DFT results

SrSc₂O₄ [Fd3̄m, No. 227] (at 600 kelvin) was studied in r2SCAN meta-GGA, where its frequency at which the normalised accumulated lattice thermal conductivity for 100 nm crystallites reaches 50% equals 85 1/cm and its frequency at which the normalised accumulated lattice thermal conductivity for 100 nm crystallites reaches 90% equals 258 1/cm. Within r2SCAN+rVV10, Nb(S₂)(P₂S₆) [Cmce, No. 64] (at 300 kelvin) is found to have a frequency at which the normalised accumulated lattice thermal conductivity for 100 nm crystallites reaches 50% of 44 1/cm and a frequency at which the normalised accumulated lattice thermal conductivity for 100 nm crystallites reaches 90% of 160 1/cm. Cs₂IrTe₃O₁₂ [C2/m, No. 12] (at 300 kelvin) was studied in r2SCAN meta-GGA, where its frequency at which the normalised accumulated lattice thermal conductivity for 100 nm crystallites reaches 50% equals 84 1/cm and its frequency at which the normalised accumulated lattice thermal conductivity for 100 nm crystallites reaches 90% equals 266 1/cm. K2B2S7 [C2/c] (at 300 K) was studied in r2SCAN meta-GGA, where its frequency at which the normalised accumulated lattice thermal conductivity for 100 nm crystallites reaches 50% equals 42 1/cm and its frequency at which the normalised accumulated lattice thermal conductivity for 100 nm crystallites reaches 90% equals 175 1/cm. Within r2SCAN meta-GGA, KLaPdO₃ [C2/m, No. 12] (at 300 kelvin) is found to have a frequency at which the normalised accumulated lattice thermal conductivity for 100 nm crystallites reaches 50% of 68 1/cm and a frequency at which the normalised accumulated lattice thermal conductivity for 100 nm crystallites reaches 90% of 310 1/cm. TaTe₄ [P4/ncc, No. 130] (at 600 kelvin) was studied in r2SCAN+rVV10, where its frequency at which the normalised accumulated lattice thermal conductivity for 100 nm crystallites reaches 50% equals 34 1/cm and its frequency at which the normalised accumulated lattice thermal conductivity for 100 nm crystallites reaches 90% equals 71 1/cm. Gd₅V₂O₁₂ [C2, No. 5] (at 300 kelvin) was studied in r2SCAN+U, where its frequency at which the normalised accumulated lattice thermal conductivity for 100 nm crystallites reaches 50% equals 69 1/cm and its frequency at which the normalised accumulated lattice thermal conductivity for 100 nm crystallites reaches 90% equals 189 1/cm.